First-principles data

InGaAl2N4 [Pm] by PET-OMAD-S+D3(BJ) (machine-learned potential) => cell volume (8 atoms) 93.37 Å³
tetragonal Li2YGaTe4 [I-4] by LDA => cell volume 503.2 Å³, number of formula units Z 2